Simulation summary

| formula | space group | system | functional | result |
|---|---|---|---|---|
| Bi4O7 (100) surface | #2 | terminated by half a plane of Bi2O2, with 3 O beneath, from the bulk band edges | r²SCAN | surface ionization energy 6.25 eV |
| HfPd | Pmma | - | CHGNet 0.3.0 (machine-learned potential) | volume 18.3 Å³/atom |
| Bi3Rh4La2 | #64 | - | r²SCAN | reflectance (450 nm) 48 %; reflectance (550 nm) 47 %; reflectance (633 nm) 50 %; reflectance (650 nm) 51 % |
| MnCrV6 | #65 | at 5 GPa | r²SCAN | lattice constant a 5.827 Å; lattice constant c 4.195 Å; density 6.982 g/cm³; mean distance to the nearest neighbour 2.479 Å; mean distance from the Mn site to its 8 nearest neighbours 2.514 Å |